According to PBEsol+DMFT, MnFeAl2 (space group Fm-3m) has a largest screened d-shell local moment in the paramagnetic phase of 2.189 μ_B and a largest instantaneous d-electron local moment of 2.650 μ_B.